crystal	space group	case	functional	remark	result
cubic Rb₆SbO₅Cl	F-43m	-	r²SCAN+rVV10	-	ΔEf -1.64 eV/atom
trigonal Mg₆RhPt₂ intermetallic	P-3m1	-	r²SCAN	-	N(EF) with SOC 0.42 per eV per atom; cohesive energy per atom with spin-orbit coupling (SOC) 3.43 eV/atom
monoclinic ZrHfSrBaO₆	P2₁	-	r²SCAN	-	square root of the a-axis mean-square displacement of Ba at 298 K 0.077 Å; rms displacement of Ba along the b axis at 298 K 0.081 Å; root mean square atomic displacement (Ba, ∥ c, 298 K) 0.080 Å; square root of the a-axis mean-square displacement of Sr at 298 K 0.090 Å; rms displacement of Sr along the b axis at 298 K 0.114 Å; root mean square atomic displacement (Sr, ∥ c, 298 K) 0.097 Å
Rb2SrMgI6	R-3	-	r²SCAN+rVV10	-	distance to the convex hull 45 meV atom⁻¹; E_coh 3.02 eV/atom; mass density 4.04 g/cc; SOC-corrected formation energy -1.591 eV/atom
tetragonal barium gold oxide (BaAu₂O₂)	I4₁/amd	-	r²SCAN shifted to the HSE06 gap+SOC	-	long-wavelength refractive index 2.45; electronic contribution to the dielectric constant 5.99; index of refraction n for 589 nm light 2.66; long-wavelength birefringence 0.006; refractive-index anisotropy at 589 nm 0.034; photon energy at which the direct absorption coefficient reaches 1 μm⁻¹ 2.43 eV
triclinic Mn₅VP₆O₂₄	P1	-	r²SCAN+U shifted to the HSE06 gap	-	refractive index at 589 nm in a direction 8° from the b axis 2.05; refractive index at 589 nm in a direction 16° from the a axis 2.16; n (λ = 589 nm, E at 55° to c) 2.29
trigonal magnesium protactinium plutonium oxide (MgPaPuO₆)	P-31c	-	r²SCAN+U	-	distance to the convex hull 101 meV atom⁻¹; mass density 8.20 g/cc
monoclinic copper magnesium aluminum telluride (CuMg₃AlTe₅)	P2₁	nickel dopant on a copper site (Ni_Cu)	r²SCAN+rVV10, against HSE06's band edges	-	donor ionisation energy (EC − ED) 2.01 eV; acceptor charge transition level referenced to the VBM 2.07 eV; deepest defect level measured from the nearest band edge 0.72 eV; acceptor PL peak energy 1.83 eV; classical energy barrier to non-radiative capture at the defect 4.63 eV
BeSe	P42/mnm	(110) surface, ending in half a plane of Be2Se2 over Be, from the bulk band edges	r²SCAN	-	CBM depth below vacuum 2.83 eV
orthorhombic lead yttrium uranium oxide (Pb₂YUO₈)	Cmmm	-	r²SCAN	-	N(EF) with SOC 0.19 per eV per atom
tetragonal Cu₉Ga₂Al intermetallic	P4/mmm	-	r²SCAN	-	mean atoms-in-molecules (AIM) charge on Cu -0.23 e; mean atoms-in-molecules (AIM) charge on Ga 0.24 e; mean atoms-in-molecules (AIM) charge on Al 1.63 e
a-HfO₂–largely disordered Sr₃Nb interface	-	-	r²SCAN	a learned potential made the glass	vacuum work function of the separated metal slab 2.704 eV; rigid work of separation 3.011 J m-2
SnGe8Pb3	Pmm2	at 1.5 GPa	r²SCAN	without LO-TO splitting	ω_max(Γ) 261 cm⁻¹
cubic sodium bismuth sulfide (Na₃BiS₄)	I-43m	-	GGA-PBEsol	-	direction-averaged hole mass mh (harmonic mean) 0.918 m_0; c11 43.08 GPa; c12 14.99 GPa; c44 -3.70 GPa
W(S₀.₈₇₂O₀.₁₂₈)₂	R3m	disordered solid solution	r²SCAN+rVV10	-	mean atomic volume 17.6 Å3/atom
Rh₂Lu Laves phase	-	-	r²SCAN	-	lutetium electric field gradient (Vzz) 0.00 ×10²¹ V/m²; rhodium electric field gradient (Vzz) -5.11 ×10²¹ V/m²; asymmetry parameter η of the Rh EFG tensor 0.00
monoclinic Sn₂Be₂AsP₃	C2	-	r²SCAN	-	ΔEf -0.28 eV/atom
monoclinic calcium platinum tin oxide (Ca₂PtSnO₆)	P2₁/c	lanthanum dopant on a calcium site (La_Ca)	r²SCAN with HSE06 band edges	further charges may be stable	zero-phonon line for hole capture in charge state 0 2.26 eV; relaxation energy for hole capture in charge state 0 0.81 eV; average phonon energy for hole capture in charge state 0 64 meV; lower limit of the Huang-Rhys parameter for hole capture at q = 0 12.6; ΔEb (classical, nonradiative hole capture, q = 0) 0.66 eV; emission peak energy for radiative hole capture in charge state 0 1.46 eV
ruthenium aluminide (110)/lanthanum aluminate (10−10) (rhombohedral perovskite structure) interface	-	-	r²SCAN+rVV10	this method failed a lab check: a work of adhesion's change between two substrates	work of separation W_sep 1.25 J m-2; work of adhesion (limited to the metal's work of cohesion) 1.25 J m-2; Young contact angle θY 122 °
hexagonal boron nitride	-	beryllium dopant on a boron site (Be_B)	DD-RSH-CAM	further charges may be stable	ZPL (e⁻ capture at q = 0) 5.23 eV; relaxation energy E_rel (electron capture, initial charge 0) 0.55 eV; average phonon energy for electron capture in charge state 0 160 meV; HR factor S, lower limit (e⁻ capture, charge state 0) 3.4; classical barrier for nonradiative electron capture in the 0 charge state 10.00 eV; luminescence peak if a centre of charge 0 captures an electron radiatively 4.68 eV
Al4PAs3	Amm2	-	GFN1-xTB (tight binding)	without LO-TO splitting	ω_max(Γ) 393 cm⁻¹
monoclinic potassium cerium vanadium sulfide (K₂Ce₂VS₆)	C2/m	-	r²SCAN+rVV10	-	distance to the convex hull 95 meV atom⁻¹; E_coh 4.86 eV/atom; mass density 3.42 g/cc
tetragonal Pd₂TaAl intermetallic	P4/mmm	-	r²SCAN	-	reflectance at 450 nm 36 %; reflectance at 550 nm 52 %; reflectance at 633 nm 60 %; reflectance at 650 nm 60 %
platinum(111)/dimolybdenum carbide (101) (ζ-Fe2N structure) interface	-	-	r²SCAN+rVV10	-	interfacial distance 1.97 Å